{"formula": "LaPdCuSn2", "sg": "P4/nmm", "xc": "r2SCAN", "unit cell volume (Z = 2) [Å³]": 221.5}
{"formula": "W2MoPt", "sg": "P4/mmm", "xc": "LDA", "unit cell volume [Å³]": 60.07, "number of formula units Z": 1, "volume per atom [Å³]": 15.02}
{"formula": "Mg₂TaPt₉", "sg": "P4/mmm", "xc": "r2SCAN", "unit cell volume [Å³]": 183.5, "number of atoms in the cell": 12}
{"formula": "rhombohedral Ba₂BiSbO₆", "xc": "r2SCAN+D3(BJ)-ATM", "unit cell volume (hexagonal axes) [Å³]": 468.2, "number of atoms in the cell": 30}
{"formula": "ordered MoS₀.₇₅Se₁.₂₅", "sg": "Pm", "xc": "PBE+D3(BJ)", "unit cell volume [Å³]": 226.6, "number of atoms in the cell": 12}
{"formula": "α-CsPbI₃", "xc": "PBEsol", "unit cell volume [Å³]": 245.3, "number of formula units Z": 1}
{"formula": "K₂GeAs₂", "sg": "Ibam", "xc": "rev-vdW-DF2", "unit cell volume [Å³]": 626.0, "number of formula units Z": 4}
{"formula": "Na₂Si₂O₅", "sg": "Pccn", "xc": "r2SCAN", "unit cell volume (Z = 8) [Å³]": 982.8}